First-principles data

At the DFT (r2SCAN) level, triclinic Pt$_{4}$Cu$_{5}$Al [P$\bar{1}$, No. 2] shows a conventional cell volume of 132.3 Å³ and a number of atoms in the cell of 10.